Cd₂Pd₂Sr₃ (Immm, #71) by PET-OMat-S (machine-learned potential) → conventional cell volume 419.3 Å³, number of formula units Z 2
1T-FeI₂ by DFT (r2SCAN) → cell volume V (Z = 1) 101.2 Å³
Pb6C5Ge (P3m1) by rev-vdW-DF2 → unit cell volume 251.6 Å³, number of formula units Z 1
GeSn₂S₆ (R3̄, #148) by rVV10 → volume of the unit cell (hexagonal axes) 607.7 Å³, number of atoms in the cell 27
PdScLiGe (P4/nmm, #129) by DFT (r2SCAN) → volume of the conventional unit cell (8 atoms) 133.7 Å³, volume per atom 16.72 Å³
SnSi2 (P3m1) by DFT-PBEsol → unit-cell volume (12 atoms) 293.8 Å³
Cu₂P (Fm3̄m, #225) by DFT-PBEsol → unit-cell volume 158.3 Å³, number of atoms in the cell 12
Cd₂SbAsS₄Br₂ (Cm, #8) by DFT (r2SCAN) → conventional cell volume 495.8 Å³, number of formula units Z 2